Simulation summary

Q: What does PBE+D3 give for zinc-blende boron nitride?
A: The volume of the conventional unit cell (Z = 4) is 47.28 Å³.

Q: What does PBE give for GeNb2Se (No. 44)?
A: The volume of the conventional unit cell (8 atoms) is 142.8 Å³.

Q: What does PBE+D3(BJ) give for S3SeTaW (No. 156)?
A: The volume of the conventional unit cell (6 atoms) is 112.0 Å³.

Task: estimate the PBEsol result for C4ScZr (No. 191).
Answer: volume of the conventional unit cell 51.37 Å³ and number of formula units Z 1

Task: estimate the r2SCAN+SOC result for N3Nb5V (No. 8).
Answer: volume of the conventional unit cell 233.6 Å³ and number of formula units Z 2

Task: estimate the PBEsol result for CsN3 (caesium azide) (No. 123).
Answer: volume of the conventional unit cell (Z = 1) 87.82 Å³

Task: estimate the r2SCAN+rVV10 result for CdHgTe2 (No. 115).
Answer: volume of the conventional unit cell 138.6 Å³ and number of formula units Z 1

Task: estimate the r2SCAN+D4 result for AgCu2Mg (No. 119).
Answer: volume of the conventional unit cell (Z = 2) 114.3 Å³